crystal; space group; theory; zz component of the V electric-field-gradient tensor in its principal axis system [×10²¹ V/m²]; EFG asymmetry parameter η at the V site; unsigned quadrupole coupling constant (QCC) of V [MHz]; highest NQR transition frequency for V [MHz]; zz component of the Si electric-field-gradient tensor in its principal axis system [×10²¹ V/m²]; EFG asymmetry parameter η at the Si site
VRu₃Si; Cmcm, no. 63; DFT (r2SCAN); -1.00; 0.18; 1.26; 0.270; -0.11; 0.10